Computed values

According to r2SCAN, the (100) YbAu$_2$Si$_2$ surface (I4/mmm, #139) (thickness t = 8.5 Å) has a mean nearest-neighbor separation of 2.551 Å, a film thickness (nucleus to nucleus) of 6.704 Å and a minimum distance between any two atoms of 2.315 Å.

At the r2SCAN level, CuGeNS (P6$_3$mc, #186) (remark: doubtful) shows a mean nearest-neighbor separation of 1.821 Å and a mean distance between the Ge site and its first-shell neighbors of 1.640 Å.

At the r2SCAN level, alpha-ZnP2 (P43212) (+4.5% shear strain between [001] and [100]) shows a mean nearest-neighbor separation of 2.231 Å, a d$_{min}$(P–first shell) of 2.168 Å and a longest center-to-vertex distance in the P coordination polyhedron of 2.408 Å.

According to r2SCAN+rVV10, Sn$_2$As$_2$Te$_5$ (P$\bar{3}$m1, #164) (+2% biaxial strain in (0001), no Poisson relaxation) has a mean nearest-neighbor separation of 3.005 Å, a d$_{min}$(Te–first shell) of 2.874 Å and a longest center-to-vertex distance in the Te coordination polyhedron of 3.159 Å.

At the r2SCAN level, Ca$_3$Mg$_2$Au$_2$P$_4$ (P$\bar{3}$m1, #164) (+1.2% shear deformation between [0001] and [1$\bar{1}$00]) shows a mean nearest-neighbor separation of 2.658 Å, a d$_{min}$(P–first shell) of 2.452 Å and a longest center-to-vertex distance in the P coordination polyhedron of 3.040 Å.

According to r2SCAN, W$_3$Al$_2$ (P4/mbm, #127) (in the Ta$_3$Al$_2$ lattice) has a mean nearest-neighbor separation of 2.612 Å and a mean distance between the W site and its first-shell neighbors of 2.700 Å.

According to r2SCAN, the (010) Ti$_5$FeN$_6$ surface (C2/m, #12) (thickness t = 8.9 Å) (remark: not the ground state) has a mean nearest-neighbor separation of 2.031 Å, a film thickness (nucleus to nucleus) of 7.508 Å and a minimum distance between any two atoms of 1.987 Å.

According to r2SCAN, the (110) surface of RhCo2Ni2Al5 (P4/mmm) (6.1 Å film) has a mean nearest-neighbor separation of 2.444 Å, a film thickness (nucleus to nucleus) of 4.237 Å and a minimum distance between any two atoms of 2.372 Å.

At the r2SCAN level, Mg$_2$SiO$_4$ (P$\bar{3}$m1, #164) (+3% biaxial strain in (0001), no Poisson relaxation) shows a mean nearest-neighbor separation of 1.788 Å, a d$_{min}$(O–first shell) of 1.622 Å and a longest center-to-vertex distance in the O coordination polyhedron of 1.661 Å.

According to r2SCAN, the (010) surface of Ti2Mo2CN (Imm2) (4.2 Å film) has a mean nearest-neighbor separation of 2.046 Å, a film thickness (nucleus to nucleus) of 2.796 Å and a minimum distance between any two atoms of 2.019 Å.